At the PET-OMAD-S (machine-learned potential) level, CdMgTe2 in P-4m2 shows a lowest Γ-point phonon frequency excluding acoustic modes (imaginary reported as negative) of 37.94 1/cm, an average linear CTE at room temperature of 8.742 10⁻⁶/K, a Grüneisen coefficient at a temperature of 300 K of 0.839, a C_p at room temperature of 96.36 J/(mol K) and an entropy at 298.15 K of 175.44 J/(mol K).
At the PET-OMAD-S (machine-learned potential) level, AuCuAl2 in P2/m shows a lowest Γ-point phonon frequency excluding acoustic modes (imaginary reported as negative) of 91.18 1/cm, an average linear CTE at room temperature of 21.95 10⁻⁶/K, a Grüneisen coefficient at a temperature of 300 K of 2.984, a C_p at room temperature of 98.48 J/(mol K) and an entropy at 298.15 K of 135.52 J/(mol K).
According to PBEsol, AlBP2 in P-4m2 has a lowest Γ-point phonon frequency excluding acoustic modes (imaginary reported as negative) of 180.2 1/cm, an average linear CTE at room temperature of 3.341 10⁻⁶/K, a basal-plane linear expansion coefficient α_⊥ at room temperature of 3.351 10⁻⁶/K, a linear expansion coefficient α_∥c at room temperature of 3.320 10⁻⁶/K, a Grüneisen coefficient at a temperature of 300 K of 0.586 and a C_p at room temperature of 74.40 J/(mol K).
According to PET-OMAD-S (machine-learned potential), TaYSe4 in P2/c has a lowest Γ-point phonon frequency excluding acoustic modes (imaginary reported as negative) of 49.37 1/cm, an average linear CTE at room temperature of 9.538 10⁻⁶/K, a Grüneisen coefficient at a temperature of 300 K of 1.112, a C_p at room temperature of 144.66 J/(mol K) and an entropy at 298.15 K of 232.86 J/(mol K).
According to PBEsol, AuKF4 in I4/mcm has a lowest Γ-point phonon frequency excluding acoustic modes (imaginary reported as negative) of 49.94 1/cm, an average linear CTE at room temperature of 35.94 10⁻⁶/K, a Grüneisen coefficient at a temperature of 300 K of 1.235, a C_p at room temperature of 134.28 J/(mol K) and an entropy at 298.15 K of 192.48 J/(mol K).
According to PBEsol, TlSbTe2 in R-3m has a lowest Γ-point phonon frequency excluding acoustic modes (imaginary reported as negative) of 51.62 1/cm, an average linear CTE at room temperature of 19.87 10⁻⁶/K, a Grüneisen coefficient at a temperature of 300 K of 1.717, a C_p at room temperature of 101.52 J/(mol K) and an entropy at 298.15 K of 210.76 J/(mol K).
At the PBEsol level, ZrRuNiSi2 in I-4m2 shows a lowest Γ-point phonon frequency excluding acoustic modes (imaginary reported as negative) of 145.0 1/cm, an average linear CTE at room temperature of 7.452 10⁻⁶/K, a Grüneisen coefficient at a temperature of 300 K of 1.727, a C_p at room temperature of 111.15 J/(mol K) and an entropy at 298.15 K of 127.10 J/(mol K).
According to PET-OMAD-S (machine-learned potential), ZrSiO4 in I41/amd has a lowest Γ-point phonon frequency excluding acoustic modes (imaginary reported as negative) of 137.0 1/cm, an average linear CTE at room temperature of 2.798 10⁻⁶/K, a Grüneisen coefficient at a temperature of 300 K of 0.681, a C_p at room temperature of 101.46 J/(mol K) and an entropy at 298.15 K of 87.00 J/(mol K). As measured, ZrSiO4 (I41/amd) has a linear thermal expansion coefficient of 4.5 10⁻⁶/K (zircon, 298 to 1273 K, mean), a Grüneisen parameter of 1.071 (zircon, 298 K), a heat capacity of 98.83 J/(mol K) (tetragonal, 298 K) and a standard entropy of 20.2 cal/(mol K) (zircon, 298 K).
At the PBEsol level, AlIn2As3 in I-4m2 shows a lowest Γ-point phonon frequency excluding acoustic modes (imaginary reported as negative) of 51.14 1/cm, an average linear CTE at room temperature of 4.729 10⁻⁶/K, a Grüneisen coefficient at a temperature of 300 K of 0.588, a C_p at room temperature of 139.98 J/(mol K) and an entropy at 298.15 K of 211.98 J/(mol K).
At the PET-OMAD-S (machine-learned potential) level, TaRhCo2 in P4/mmm shows a lowest Γ-point phonon frequency excluding acoustic modes (imaginary reported as negative) of 138.5 1/cm, an average linear CTE at room temperature of 5.502 10⁻⁶/K, a Grüneisen coefficient at a temperature of 300 K of 1.300, a C_p at room temperature of 93.56 J/(mol K) and an entropy at 298.15 K of 118.36 J/(mol K).
According to PBEsol, D022 NbAl3 in I4/mmm has a lowest Γ-point phonon frequency excluding acoustic modes (imaginary reported as negative) of 174.2 1/cm, an average linear CTE at room temperature of 8.714 10⁻⁶/K, a basal-plane linear expansion coefficient α_⊥ at room temperature of 7.725 10⁻⁶/K, a linear expansion coefficient α_∥c at room temperature of 10.69 10⁻⁶/K, a Grüneisen coefficient at a temperature of 300 K of 1.508 and a C_p at room temperature of 88.48 J/(mol K).
According to PBEsol, hexagonal La2O2S (at 4 GPa) has a lowest Γ-point phonon frequency excluding acoustic modes (imaginary reported as negative) of 111.3 1/cm, an average linear CTE at room temperature of 7.230 10⁻⁶/K, a basal-plane linear expansion coefficient α_⊥ at room temperature of 6.511 10⁻⁶/K, a linear expansion coefficient α_∥c at room temperature of 8.669 10⁻⁶/K, a Grüneisen coefficient at a temperature of 300 K of 1.396 and a C_p at room temperature of 109.85 J/(mol K). In the lab, La2O2S (hexagonal, P-3m1) at ambient pressure shows a linear thermal expansion coefficient of 6 10⁻⁶/K (single crystal, along c) and a linear thermal expansion coefficient of 3 10⁻⁶/K (single crystal, in the basal plane).
According to PET-OMAD-S (machine-learned potential), Sc3AlN4 in I4/mmm has a lowest Γ-point phonon frequency excluding acoustic modes (imaginary reported as negative) of 103.2 1/cm, an average linear CTE at room temperature of 12.23 10⁻⁶/K, a basal-plane linear expansion coefficient α_⊥ at room temperature of 15.21 10⁻⁶/K, a linear expansion coefficient α_∥c at room temperature of 6.268 10⁻⁶/K, a Grüneisen coefficient at a temperature of 300 K of 2.670 and a C_p at room temperature of 153.60 J/(mol K).
According to PBEsol, LiRhGa2 in Fm-3m has a lowest Γ-point phonon frequency excluding acoustic modes (imaginary reported as negative) of 165.3 1/cm, an average linear CTE at room temperature of 14.75 10⁻⁶/K, a Grüneisen coefficient at a temperature of 300 K of 1.917, a C_p at room temperature of 93.96 J/(mol K) and an entropy at 298.15 K of 127.72 J/(mol K).
According to PET-OMAD-S (machine-learned potential), Heusler HfCu2Al in Fm-3m has a lowest Γ-point phonon frequency excluding acoustic modes (imaginary reported as negative) of 132.2 1/cm, an average linear CTE at room temperature of 12.48 10⁻⁶/K, a Grüneisen coefficient at a temperature of 300 K of 1.848, a C_p at room temperature of 96.08 J/(mol K) and an entropy at 298.15 K of 140.24 J/(mol K).
According to PBEsol, HfNi2Ga in Fm-3m has a lowest Γ-point phonon frequency excluding acoustic modes (imaginary reported as negative) of 118.8 1/cm, an average linear CTE at room temperature of 11.90 10⁻⁶/K, a Grüneisen coefficient at a temperature of 300 K of 2.133, a C_p at room temperature of 99.48 J/(mol K) and an entropy at 298.15 K of 146.80 J/(mol K).